Simulation summary

With r²SCAN+rVV10 with HSE06 band edges, we obtain for P21/c As2S3(010) on Fm-3m SrSe(100) a valence offset (film less substrate) of -0.83 eV and a conduction offset (film less substrate) of -1.07 eV.
With r²SCAN+rVV10 with HSE06 band edges, we obtain for P213 RuSi(100) on Fd-3m Ge(111) a valence offset (film less substrate) of 0.0149 eV and a conduction offset (film less substrate) of 0.0403 eV.
With r²SCAN+rVV10 with HSE06 band edges, we obtain for Fm-3m GeTe(111) on Cmcm CaSO4(100) a valence offset (film less substrate) of 4.55 eV and a conduction offset (film less substrate) of -3.38 eV.
With r²SCAN+rVV10 with HSE06 band edges, we obtain for the Fm$\bar{3}$m BaF$_{2}$(110)/Fm$\bar{3}$m PbS(100) heterojunction, lattice match 2 a valence offset (film less substrate) of -5.09 eV and a conduction offset (film less substrate) of 3.30 eV.
With r²SCAN+rVV10 with HSE06 band edges, we obtain for I4/mmm Ba3In2O6(001) on Pnma SrZrO3(010) a valence offset (film less substrate) of 0.716 eV and a conduction offset (film less substrate) of -2.47 eV.
Calculations on the I$\bar{4}$2d ZnSnP$_{2}$(100)/P$\bar{4}$m2 AlInAs$_{2}$(001) [zincblende (100)] heterojunction, lattice match 3 with r²SCAN+rVV10 with HSE06 band edges (remark: not checked against measurements) yield a valence offset (film less substrate) of -0.05 eV and a conduction offset (film less substrate) of 0.26 eV.
Calculations on P-3m1 Nd2O2S(01-11) on I-42d MgGeP2(110) with r²SCAN+rVV10 with HSE06 band edges (remark: 4f levels left out) yield a valence offset (film less substrate) of -1.43 eV and a conduction offset (film less substrate) of 0.374 eV.
Calculations on the Pbcn CaNb$_{2}$O$_{6}$(100)/P6$_{3}$mc ZnO(11$\bar{2}$0) heterojunction with r²SCAN+rVV10 with HSE06 band edges yield a valence offset (film less substrate) of -0.955 eV and a conduction offset (film less substrate) of 1.81 eV.